[r2SCAN+U] CaCu3O4 (Cmmm): hull distance = 60 meV atom⁻¹, calculated density = 5.08 g/cm3
[r2SCAN] Ba2Pt(OH)8 (Pbca): hull distance = 0.0 meV atom⁻¹, cohesion energy = 4.20 eV per atom, calculated density = 5.18 g/cm3, formation energy with SOC = -1.513 eV per atom
[r2SCAN+rVV10] Ag1 In1 S1 Te1 (Cc, No. 9): hull distance = 34 meV atom⁻¹, cohesion energy = 3.27 eV per atom, calculated density = 5.58 g/cm3, formation energy with SOC = -0.419 eV per atom
[r2SCAN] beta-Tm2Si2O7 (remark: 4f levels left out): hull distance = 0.0 meV atom⁻¹, calculated density = 6.08 g/cm3; vs expt.: density = 5.91 g/cm³ (type C (monoclinic), powder, X-ray density)
[r2SCAN+U] Fe2 O7 P2 (P2_1/c, No. 14): hull distance = 0.0 meV atom⁻¹, calculated density = 3.89 g/cm3
[r2SCAN+U] Cu5 Mg4 O18 Te3 (C2/c, No. 15): hull distance = 42 meV atom⁻¹, calculated density = 5.40 g/cm3, formation energy with SOC = -1.570 eV per atom
[r2SCAN] Ca2 F8 Zn1 (P-1, No. 2): hull distance = 91 meV atom⁻¹, cohesion energy = 4.09 eV per atom, calculated density = 3.38 g/cm3
[r2SCAN] NaCu2F6 (C2/m): hull distance = 0.0 meV atom⁻¹, cohesion energy = 3.63 eV per atom, calculated density = 3.96 g/cm3
[r2SCAN] La1 O4 Rb2 Sm1 (P2/m, No. 10) (remark: 4f levels left out): hull distance = 5 meV atom⁻¹, calculated density = 5.74 g/cm3
[r2SCAN+rVV10] C2H4O2 (Pna2_1, No. 33): hull distance = 109 meV atom⁻¹, cohesion energy = 4.50 eV per atom, calculated density = 1.43 g/cm3
[r2SCAN+U] Ba10Y5Cu15O32 (P-1): hull distance = 10 meV atom⁻¹, calculated density = 6.17 g/cm3
[r2SCAN] V5GaSn2 (I4/mcm): hull distance = 40 meV atom⁻¹, cohesion energy = 4.25 eV per atom, calculated density = 7.07 g/cm3, formation energy with SOC = -0.164 eV per atom
[r2SCAN+rVV10] Cd4 Co1 Po5 (I-4, No. 82) (remark: Two compounds that might be among its lowest competing phases, Co7Po10 (structure by analogy, space group P-1, with 34 atoms in its primitive cell) and Co19Po34 (structure by analogy, space group P-1, with 53 atoms in its primitive cell), went uncalculated, so the energy above the hull may be too low): hull distance = 81 meV atom⁻¹
[r2SCAN+rVV10] Cs2Li2SiS4 (P-1): hull distance = 16 meV atom⁻¹, cohesion energy = 3.86 eV per atom, calculated density = 3.10 g/cm3
[r2SCAN] Be1 Bi1 F6 K1 (P2_1/m, No. 11): hull distance = 0.0 meV atom⁻¹, cohesion energy = 4.40 eV per atom, calculated density = 4.94 g/cm3, formation energy with SOC = -2.978 eV per atom
[r2SCAN+rVV10] C13H18ClNO (P-1, No. 2): hull distance = 194 meV atom⁻¹, cohesion energy = 4.59 eV per atom, calculated density = 1.35 g/cm3
[r2SCAN+rVV10] C6H16Cl4CoN2 (C2/c): hull distance = 73 meV atom⁻¹, cohesion energy = 3.99 eV per atom, calculated density = 1.74 g/cm3
[r2SCAN+U] Ba2CaMnV2F14 (C2/c): hull distance = 0.0 meV atom⁻¹, calculated density = 4.41 g/cm3
[r2SCAN+rVV10] Rb2MoS4 (Pnma): hull distance = 0.0 meV atom⁻¹, cohesion energy = 3.99 eV per atom, calculated density = 3.18 g/cm3
[r2SCAN+rVV10] Cs2 I6 Pt1 (Fm-3m, No. 225): hull distance = 0.0 meV atom⁻¹, cohesion energy = 2.79 eV per atom, calculated density = 5.58 g/cm3, formation energy with SOC = -0.956 eV per atom
[r2SCAN] Cl5 Fe1 Sc4 (P4_2/nnm, No. 134): hull distance = 0.0 meV atom⁻¹, cohesion energy = 4.47 eV per atom, calculated density = 3.17 g/cm3
[r2SCAN] Ba1 Cd2 Cs2 O4 (C2/m, No. 12): hull distance = 0.0 meV atom⁻¹, cohesion energy = 3.48 eV per atom, calculated density = 5.64 g/cm3
[r2SCAN] Ga1 O3 P1 S1 (P1, No. 1): hull distance = 57 meV atom⁻¹, cohesion energy = 4.77 eV per atom, calculated density = 2.98 g/cm3
[r2SCAN+U] Cr1 F4 (I4_1md, No. 109): hull distance = 12 meV atom⁻¹, calculated density = 3.56 g/cm3; vs expt.: Cr1 F4 (amorphous): density = 2.89 g/cm³
[r2SCAN] Ac1 Br1 O8 Re2 (C2/m, No. 12): hull distance = 20 meV atom⁻¹, cohesion energy = 5.74 eV per atom, calculated density = 4.99 g/cm3, formation energy with SOC = -2.170 eV per atom
[r2SCAN+rVV10] ZrTeS4 (P2/m): hull distance = 104 meV atom⁻¹, cohesion energy = 4.32 eV per atom, calculated density = 4.02 g/cm3, formation energy with SOC = -0.848 eV per atom
[r2SCAN] HgZnPdF6 (P-31c): hull distance = 38 meV atom⁻¹, cohesion energy = 3.09 eV per atom, calculated density = 6.45 g/cm3, formation energy with SOC = -1.827 eV per atom
[r2SCAN] Ga6 Pb5 S15 Zn1 (Ama2, No. 40): hull distance = 11 meV atom⁻¹, cohesion energy = 3.64 eV per atom, calculated density = 5.20 g/cm3, formation energy with SOC = -0.749 eV per atom; vs expt.: density = 5.36 g/cm³ (orthorhombic, calculated from X-ray cell)
[r2SCAN] Cs3 Ho1 Nd2 O6 (C2/m, No. 12) (remark: 4f levels left out): hull distance = 9 meV atom⁻¹, calculated density = 6.70 g/cm3
[r2SCAN+rVV10] C6H6OS4 (Cc, No. 9): hull distance = 189 meV atom⁻¹, cohesion energy = 4.51 eV per atom, calculated density = 1.73 g/cm3
[r2SCAN] K2 O4 Pb1 Sn1 (Pmn2_1, No. 31): hull distance = 70 meV atom⁻¹, cohesion energy = 3.98 eV per atom, calculated density = 4.84 g/cm3, formation energy with SOC = -1.560 eV per atom
[r2SCAN+rVV10] Na1 Np3 Rb3 S8 (R-3m, No. 166): hull distance = 52 meV atom⁻¹, cohesion energy = 4.58 eV per atom, calculated density = 4.79 g/cm3, formation energy with SOC = -1.718 eV per atom